DFT results

Q: What does GGA-PBEsol give for Cu$_{2}$CdGeS$_{2}$Te$_{2}$ (#42)?
A: The unit cell volume is 747.6 Å³ and the number of atoms in the cell is 32.

Task: estimate the r²SCAN result for Zr$_{10}$N$_{8}$H (#2).
Answer: unit cell volume (Z = 1) 241.7 Å³

Q: What does r2SCAN+rVV10 give for CoPt$_{2}$Te$_{4}$ (#164)?
A: The unit cell volume is 1775 Å³, the number of formula units Z is 11 and the volume per atom is 23.05 Å³.

Q: What does r2SCAN+U give for BaFeSi$_{2}$O$_{6}$ (#2)?
A: The unit cell volume (20 atoms) is 294.4 Å³ and the volume per atom is 14.72 Å³.

Q: What does RPBE give for ZrV$_{3}$Si$_{4}$ (#6)?
A: The unit cell volume (Z = 1) is 117.8 Å³.

Task: estimate the PBE+U result for MgCdTi$_{2}$O$_{6}$ (#146).
Answer: unit cell volume (hexagonal axes) 339.4 Å³ and number of formula units Z 3

Q: What does r2SCAN+rVV10 give for cesium copper magnesium selenide (CsCuMg2Se3) (P42/mmc, no. 131)?
A: The unit cell volume (14 atoms) is 370.7 Å³ and the volume per atom is 26.48 Å³.

Q: What does PET-MAD-S 1.6+D3(BJ) (machine-learned potential) give for HfSiO$_{4}$ (#109)?
A: The unit cell volume is 242.0 Å³ and the number of atoms in the cell is 24.

Task: estimate the r²SCAN result for RbFe$_{2}$P$_{4}$ (#139).
Answer: unit cell volume 249.9 Å³ and number of formula units Z 2

Task: estimate the GGA-PBE result for rock-salt RbCl.
Answer: unit cell volume (Z = 4) 300.4 Å³

Q: What does GGA-PBEsol give for SmHg$_{2}$Ga$_{2}$ (#139)?
A: The unit cell volume is 209.5 Å³, the number of atoms in the cell is 10 and the volume per atom is 20.95 Å³.

Task: estimate the r²SCAN result for EuF$_{3}$ (#194).
Answer: unit cell volume 98.16 Å³ and number of atoms in the cell 8

Q: What does r²SCAN give for CaCuSi2 (P21/m)?
A: The unit cell volume (8 atoms) is 140.4 Å³.

Q: What does GGA-PBE give for Sr$_{4}$ScNbO$_{8}$ (#12)?
A: The unit cell volume is 419.5 Å³ and the number of formula units Z is 2.

Q: What does BLYP give for Mg4S3O5 (R3)?
A: The unit cell volume (hexagonal axes) is 481.2 Å³ and the number of atoms in the cell is 36.

Q: What does MACE-MPA-0 (machine-learned potential) give for LuGa3Al2 (P-3m1)?
A: The unit cell volume (Z = 1) is 109.9 Å³.